| Formula | Symmetry | Method | Im ε_inter at ħω = 3 eV | Im ε_inter at ħω = 5 eV |
|---|---|---|---|---|
| La2Cu2In | P4/mbm | r2SCAN | 12 | 6.6 |